First-principles data

At the DFT-r2SCAN level, Au2Se (P-3m1) shows an elastic constant C13 of 105.3 GPa, an elastic constant C33 of 131.3 GPa, an elastic constant C44 of 47.00 GPa, a Poisson's ratio (Hill average) of 0.398, a longitudinal speed of sound in a polycrystal of 3.262 km/s and a transverse speed of sound in a polycrystal of 1.342 km/s.

According to DFT-r2SCAN, the Hf-Ga-Sn compound HfGaSn (Cmcm, No. 63) has a plasma frequency of 4.93 eV, a rms Fermi velocity of 6.52 ×10⁵ m/s, a resistivity times mean free path of 14.2 ×10⁻¹⁶ Ω m², a lowest plasma frequency of 4.27 eV, a highest plasma frequency of 5.73 eV and a resistivity times mean free path along best axis of 10.7 ×10⁻¹⁶ Ω m².

According to DFT-r2SCAN, a S–Sn defect pair (S_O–Sn_Ga) in beta-Ga2O3 (C2/m, No. 12) has a lowest energy found relative to the nearest pair (charge +1, 3.53 Å apart) of -0.28 eV, a lowest energy found relative to the nearest pair (charge +1, 3.65 Å apart) of -0.28 eV and a lowest energy found relative to the nearest pair (charge +1, 4.4 Å apart) of -0.08 eV.

According to DFT-r2SCAN, magnesium gallium germanide (Mg2Ga6Ge) (Immm, No. 71) has an electrons per atom (filled shells, Ge 4p) of 2.9 and a band centre from the Fermi level (filled shells, Ge 4p) of -3.62 eV.

According to DFT-PBEsol, LaTaO4 (Cmc21) (+1% uniaxial strain along [010]) has a calculated band gap of 3.40 eV.

At the r2SCAN+rVV10 level, Hg4BiSe2Cl5 (P2_1/c, No. 14) shows a hole mass (at 9° from the normal to the bc plane) of 0.69 m_e, a hole mass (at 9° from c) of 2.9 m_e and a hole mass (along b) of 3.0 m_e.

At the LAK level, Rb3Sb2Br9 (P-3m1, No. 164) shows a formation energy of -1.25 eV per atom.

At the r2SCAN+rVV10 level, P-3m1 MgAl2C2(0001) on P63/mmc MoSe2(0001), fit 2 shows a work of separation of 0.460 J/m², a shortest distance across of 2.92 Å and an interface dipole of -0.466 eV.

According to r2SCANh, NaTaF6 (P42/mcm) (+4.5% shear strain between [001] and [110]) has a calculated smallest direct gap of 7.965 eV.

At the r2SCAN+U level, a (11-20)-oriented surface of strontium calcium manganese oxide (Sr3CaMnO6) (R-3c, No. 167) (terminated by 2 Sr, with 2 O beneath) shows a moment within spheres of topmost atoms (Mn) of 2.63 μB.

At the DFT-r2SCAN level, ZnSeO3 (Pnma, No. 62) shows a highest polar longitudinal frequency of 798 cm-1.

At the r2SCAN+rVV10 level, Ca2P6O17 (P2_1, No. 4) shows a magnetic moment of 0.00 μB per atom.